First-principles data

* ZnCdSiTe4 (space group I-4): r2SCAN meta-GGA conventional cell volume (Z = 2) 442.8 Å³, volume per atom 31.63 Å³
* MnPt2Ga (space group Fm-3m): MACE-MPA-0 (machine-learned potential) cell volume (Z = 4) 241.7 Å³
* CaGe4O9 (space group C2): MACE-MPA-0 (machine-learned potential) cell volume 352.4 Å³, number of atoms in the cell 28
* ZnCa (space group Pm-3m): r2SCAN+rVV10 unit cell volume 48.04 Å³, number of formula units Z 1, volume per atom 24.02 Å³
* Zr2HfN (space group Immm): r2SCAN meta-GGA cell volume V (Z = 2) 144.7 Å³
* AuCsO2 (space group C2/m): DFT (PBEsol) conventional cell volume (8 atoms) 161.4 Å³
* Ni3Eu2Si5 (space group Ibam): DFT (PBE) cell volume 629.2 Å³, number of formula units Z 4, volume per atom 15.73 Å³
* ZnCsAs (space group P63/mmc): r2SCAN meta-GGA volume of the conventional unit cell 184.9 Å³, number of atoms in the cell 6
* Rh4Ca3Ge4 (space group I-43m): r2SCAN meta-GGA volume of the conventional unit cell (Z = 2) 432.7 Å³, volume per atom 19.67 Å³
* BaSrMn2O6 (space group Fm-3m): r2SCAN+U conventional cell volume 459.2 Å³, number of formula units Z 4
* Ru2Mg3La2 (space group C2/m): r2SCAN meta-GGA volume of the conventional unit cell (Z = 2) 329.8 Å³
* Hf4AgPd3Cu4 (space group I4mm): r2SCAN meta-GGA conventional cell volume 385.9 Å³, number of formula units Z 2
* hexagonal Laves phase Be2Mo: r2SCAN+rVV10 unit cell volume (Z = 4) 123.8 Å³, volume per atom 10.32 Å³
* Ag2KAsSe3S (space group Cm): r2SCAN+rVV10 unit cell volume 406.9 Å³, number of formula units Z 2
* Cd4Pd13Pr6 (space group Im-3m): r2SCAN meta-GGA unit cell volume 951.3 Å³, number of atoms in the cell 46, volume per atom 20.68 Å³
* Ga4N3P (space group P3m1): r2SCAN meta-GGA unit-cell volume (8 atoms) 107.0 Å³